Cd-Fe-Sn compound CdFeSn [P4/nmm] | rVV10 | net moment: 0.00 μB/formula unit
Sr2NiMoO6 (strontium nickel molybdenum oxide) [I4/m] | r²SCAN+U | magnetic moment per formula unit: 0.00 μB
Zr4SiAs [Pmc21] | r²SCAN | total spin moment: 0.00 μB/formula unit
TlBiF4 (thallium bismuth fluoride) [I41/amd] | r²SCAN | total magnetic moment: 0.00 μB per formula unit
CaCu2Si (calcium copper silicide) [Pnma] | r²SCAN | magnetic moment: 0.00 μB/formula unit
Ba2UMnS6 [Fm-3m] | PBEsol+SOC (remark: another spin order may be lower) | net magnetic moment per formula unit: 4.80 μB
GeN2Na2 [P-4m2] | HSEsol | total spin moment: 0.00 μB/formula unit
Rb4RuO5 [C2] | HSE06 | net moment: 0.00 μB/formula unit
Co-Pt compound CoPt3 [Pmmn] | LDA (remark: another spin order may be lower) | net moment per formula unit: 2.91 μB
A15 Nb3Al [Pm-3n] | AM05 | magnetic moment: 0.00 μB per formula unit
AgAuGa2Te4 (silver gold gallium telluride) [I-4] | r²SCAN | total spin moment: 0.00 μB/formula unit
Ag2ZnPtO4 (silver zinc platinum oxide) [P2/m] | HSE06 | total spin moment: 0.00 μB per formula unit
Ba4CuNb4O20RbTa2 [Pm] | r²SCAN | total spin moment per formula unit: 0.00 μB
Sc2FeAl [P4/mmm] | r²SCAN | net magnetic moment per formula unit: 0.00 μB
S2Se6Sn3V [P3m1] | N12 (remark: another spin order may be lower) | magnetic moment per formula unit: 1.04 μB
FeTaSe3 (iron tantalum selenide) [P21/m] | r²SCAN (remark: not the ground state) | magnetic moment: 2.89 μB/formula unit
BLiMgO3 [P213] | r²SCAN | magnetic moment: 0.00 μB per formula unit
Co2GeS4 [I-42m] | TM | net magnetic moment: 0.00 μB per formula unit
CoHfO3 (cobalt hafnium oxide) [P63cm] | r²SCAN+U (remark: the magnetic order is undecided) | magnetic moment: 1.0 μB/formula unit
GeLaOZn [P4/nmm] | r²SCAN | magnetic moment: 0.00 μB/formula unit
Bi2CuCoO6 (bismuth copper cobalt oxide) [P21/c] | r²SCAN+U+rVV10 | magnetic moment: 0.00 μB per formula unit
Mn-Co compound Mn3Co [Immm] | r²SCAN | magnetic moment: 0.00 μB per formula unit
Ca2U2O7 (calcium uranium oxide) [Fd-3m] | r²SCAN | net magnetic moment per formula unit: 0.00 μB
TiAlS3 (titanium aluminum sulfide) [Pnma] | r²SCAN (remark: another spin order may be lower) | total spin moment: 1.0 μB/formula unit